MACE-MPA-0 (machine-learned potential) run on TiNbGe2Si2 [C2] finished: unit cell volume = 183.9 Å³, number of atoms in the cell = 12